First-principles data

According to r2SCAN+SOC, Rb7Au5O2 (Immm) has a VB spin splitting of 0.00 meV, a valence-band spin-splitting constant of 0.00 eV Å, a spin-orbit-induced spin splitting in the conduction band of 0.00 meV and a conduction band spin splitting parameter αc of 0.00 eV Å.